Simulation summary

crystal; symmetry; theory; result
VCo3N; P4/mmm, no. 123; MACE-MPA-0 (machine-learned potential); "unit cell volume 51.67 Å³; number of formula units Z 1"
AlPd2; I4/mmm, no. 139; HISS; "unit cell volume 85.81 Å³; number of formula units Z 2"
MgCd3Pt4In4; P-43m, no. 215; PET-OMAD-S (machine-learned potential); "cell volume 255.3 Å³; number of formula units Z 1"
Zn3P2O8; C2/c, no. 15; PET-OMat-S (machine-learned potential); "unit-cell volume 714.0 Å³; number of formula units Z 4; volume per atom 13.73 Å³"
Sc3AsTe3; P2_1/m, no. 11; r2SCAN+rVV10; "cell volume V 373.4 Å³; number of formula units Z 2; volume per atom 26.67 Å³"
Ca6Se5; C2/m; GGA-PBEsol; "unit-cell volume (Z = 2) 596.1 Å³; volume per atom 27.10 Å³"
Ba2AgCu; R3m, no. 160; MACE-MPA-0 (machine-learned potential); "unit cell volume (hexagonal axes, Z = 3) 487.4 Å³; volume per atom 40.62 Å³"
CdSc3C; Pm-3m, no. 221; MACE-MPA-0 (machine-learned potential); "cell volume V (Z = 1) 93.61 Å³; volume per atom 18.72 Å³"
NaMgBO3; C2/m, no. 12; r²SCAN; unit cell volume (Z = 4) 237.6 Å³
ordered ZnS0.25Se0.75; P3m1, no. 156; HSE; "volume of the conventional unit cell 178.9 Å³; number of atoms in the cell 8"
Ba2CrUO6; Fm-3m, no. 225; r2SCAN+U; "unit-cell volume (Z = 4) 576.8 Å³; volume per atom 14.42 Å³"
Ni3Ti-type TiPd3; -; B3LYP; volume of the conventional unit cell (Z = 4) 245.8 Å³
ZnGaAlO4; P4_122, no. 91; r²SCAN; "cell volume (Z = 4) 276.1 Å³; volume per atom 9.860 Å³"
LaYPtCu; Amm2; GGA-PBEsol; cell volume (Z = 2) 181.5 Å³
Al4SnSiTe2; I-4, no. 82; DFT-LDA; "unit cell volume 437.0 Å³; number of formula units Z 2; volume per atom 27.31 Å³"
Ho4Mn3RuSi4; Pm, no. 6; r²SCAN; unit cell volume (12 atoms) 223.6 Å³
Mg4Rh4Pd3P6; Pm-3n; r²SCAN; "volume of the unit cell 497.4 Å³; number of formula units Z 2"
PtS2; P21/c; optB88-vdW; "volume of the conventional unit cell 117.8 Å³; number of atoms in the cell 6"
K5AgO2Se; P4/mmm; AM05; "unit cell volume 257.8 Å³; number of atoms in the cell 9"
alpha-tantalum; -; vdW-DF3-opt2; "volume of the conventional unit cell (2 atoms) 35.65 Å³; volume per atom 17.83 Å³"
Pt3Ni5; R3m, no. 160; MEAM (force field); "conventional cell volume (hexagonal axes) 306.7 Å³; number of atoms in the cell 24"
AgInTeSe; I2_12_12_1, no. 24; r2SCAN+D3(BJ); "volume of the conventional unit cell 486.8 Å³; number of formula units Z 4"
Re5CoAl3; Fmm2, no. 42; r²SCAN; "unit cell volume 493.6 Å³; number of formula units Z 4; volume per atom 13.71 Å³"
Ta2Al; P-62m; PET-MAD-S 1.6 (machine-learned potential); "cell volume 103.8 Å³; number of atoms in the cell 6"
Sc5GeTe5; C2/m, no. 12; r²SCAN; "unit-cell volume 585.4 Å³; number of atoms in the cell 22"
Al6WO12; R-3; HSE; "conventional cell volume (hexagonal axes) 504.4 Å³; number of atoms in the cell 57"
GeBiGaS4; I-4m2, no. 119; DFT-LDA; "unit cell volume 288.5 Å³; number of atoms in the cell 14"
Na4Al2TaNbO10; Pm; PBE0; cell volume (36 atoms) 434.9 Å³
Sn5GeS2Se2Te2; Cm; optB88-vdW; unit-cell volume (24 atoms) 713.8 Å³
D022 TaNi3; I4/mmm, no. 139; r²SCAN; volume of the conventional unit cell (Z = 2) 96.00 Å³
Li2PNbS6; R3, no. 146; GGA-PBE; cell volume V (hexagonal axes, 30 atoms) 674.2 Å³
Rb3BAs2; C2/c, no. 15; PET-MAD-S 1.6 (machine-learned potential); unit cell volume (24 atoms) 832.2 Å³